Computed values

According to a learned potential, quasi-harmonic to first order, at constant pressure, on a structure that the potential relaxed and DFT didn't, Li3MgNiO2F3 [I4mm] has a C_p at 300 K (MLIP) of 205 J/(mol K).